First-principles data

Crystal & Space group & Functional & Result \\
\hline
Cu3GeO4 & Cm & rev-vdW-DF2 & unit cell volume (16 atoms) 179.8 Å³ \\
Mg3Sc2Fe & P4/mmm, tetragonal & AM05 & unit cell volume (Z = 1) 119.1 Å³ \\
CaZn2P2 & P-3m1 & DFT-r2SCAN & unit cell volume 94.70 Å³; number of atoms in the cell 5; volume per atom 18.94 Å³ \\
CdIn2SnAs2P2 & Fmm2, orthorhombic & DFT-r2SCAN & unit cell volume (Z = 4) 863.7 Å³; volume per atom 26.99 Å³ \\